Within r²SCAN, ordered Hf0.5Zr0.5O2 in P4/nbm, no. 125 is found to have an average Hf Bader charge of 2.77 e, an average Zr Bader charge of 2.69 e and an average O Bader charge of -1.36 e.

Within GGA-PBEsol, AlB2-type magnesium diboride (remark: doubtful: two programs disagree under PBEsol) is found to have a room-temperature resistivity of 5.8 μΩ·cm. In the lab, it shows a resistivity of 8 μΩ cm (AlB2 type, 273 K).

Within r²SCAN, HfTaSb in I4/mmm, no. 139 is found to have a mean interband ε″ (800–2500 nm) of 29.

Within r²SCAN+rVV10, Ba8Pd2As in P-1, no. 2 is found to have a N(E_F) of 0.56 per eV per atom.

Within r²SCAN+rVV10, I41md TaP(001) on P213 RhSi(100) is found to have a minimum interfacial distance of 2.59 angstrom.

ZnIn3AsSe4 in P1, no. 1 was studied in r²SCAN (remark: doubtful), where its mean electronic dielectric constant ε_∞ equals 7.472 and its orientationally averaged refractive index in the long-wavelength limit equals 2.733.

a-ITZO (Sn:Zn:In = 76:14:10) was studied in r²SCAN+rVV10 (remark: a learned potential made the glass; this method failed its lab check; its conductivities tend to be low), where its diffuson thermal conductivity (Allen-Feldman) at room temperature equals 0.838 W/m-K and its α(300 K) equals 0.331 mm²/s.

SrPbCr2O8 in I-4m2 was studied in GGA-PBEsol, where its θ_D from elastic constants equals 268.1 K.